Simulation summary

Ir2 O6 Pt1 Sr1 (Cmmm, No. 65) was studied in DFT-r2SCAN, where its cell volume equals 243.8 Å³, its number of atoms in the cell equals 20 and its volume per atom equals 12.19 Å³.

Within rVV10, F4 O1 W1 (I4, No. 79) is found to have a cell volume V of 165.6 Å³ and a number of atoms in the cell of 12.